Calculated properties

SmAlO3 in Pnma / rVV10 / single-crystal elastic constant C33: 363 GPa / single-crystal elastic constant C44: 135 GPa / single-crystal elastic constant C66: 139 GPa
rutile MnF$_{2}$ in P4$_{2}$/mnm, #136 / DFT (r2SCAN) / single-crystal elastic constant C33: 169 GPa / single-crystal elastic constant C44: 28.2 GPa / single-crystal elastic constant C66: 72.3 GPa [experiment: C33 = 167.6 GPa (rutile, single crystal, resonance frequency), C44 = 30 GPa (rutile, single crystal, ultrasonic light diffraction), C66 = 69.4 GPa (rutile, single crystal, resonance frequency)]
AlCu$_{2}$AgTe$_{4}$ in I$\bar{4}$2m, #121 / DFT (PBEsol) / single-crystal elastic constant C33: 66.75 GPa / single-crystal elastic constant C44: 12.98 GPa / Hill-averaged Poisson ratio: 0.427
antifluorite Li$_{2}$O / LAK / single-crystal elastic constant C33: 223 GPa